When trigonal CsMnVF₆ (space group P312) is calculated with DFT (PBEsol), the unit cell volume (Z = 1) is 165.2 Å³.
When tetragonal ScZrV₂Bi₂ (space group I4mm) is calculated with hybrid DFT (HSE06), the unit cell volume (Z = 2) is 244.2 Å³.
When orthorhombic rubidium tetrabromozincate (space group Pnma) is calculated with DFT (r2SCAN), the cell volume V (Z = 4) is 1002 Å³.
When orthorhombic Be₄MgSe₄Te (space group Imm2) is calculated with DFT (PBEsol), the unit-cell volume is 391.0 Å³, the number of formula units Z is 2 and the volume per atom is 19.55 Å³.
We ran BEEF-vdW on rhombohedral Sn₂Cd₃S₂Te₃ (space group R-3m) (remark: doubtful: the cell's symmetry or starting geometry may have kept it from a lower structure) and found that its cell volume V (hexagonal axes) is 838.1 Å³, its number of formula units Z is 3 and its volume per atom is 27.94 Å³.
When LaYGa2O6 (space group C2/c) is calculated with DFT (r2SCAN), the unit cell volume is 2085 Å³, the number of atoms in the cell is 160 and the volume per atom is 13.03 Å³.
We ran DFT-LDA on AlB3P4 (space group Imm2) and found that its conventional cell volume is 270.4 Å³ and its number of formula units Z is 2.
When trigonal KPaV₂O₈ (space group P-3m1) is calculated with DFT (r2SCAN), the unit-cell volume (Z = 1) is 217.0 Å³.
We ran hybrid DFT (HSE06) on YbHfO3 (space group Pnma) and found that its cell volume is 259.0 Å³ and its number of atoms in the cell is 20.
We ran DFT (r2SCAN) on monoclinic YMn₂ReO₆ (space group P2₁) and found that its conventional cell volume is 227.8 Å³, its number of formula units Z is 2 and its volume per atom is 11.39 Å³.
We ran hybrid DFT (HSE06) on TiVAl2 (space group P4/mmm) and found that its unit cell volume is 59.93 Å³ and its number of formula units Z is 1.
We ran r²SCAN+rVV10 on triclinic MoSeCl (space group P-1) and found that its unit-cell volume is 251.0 Å³ and its number of atoms in the cell is 12.